DFT results

Formula & Symmetry & Functional & Calculated excess of the least direct gap over the band gap by DD-RSH-CAM [eV] \\
\hline
Y$_{2}$HfO$_{5}$ & Cmcm, no. 63 & DD-RSH-CAM with spin-orbit coupling & 0.12 \\
defect chalcopyrite ZnGa$_{2}$S$_{4}$ & - & DD-RSH-CAM with spin-orbit coupling & 0.00 \\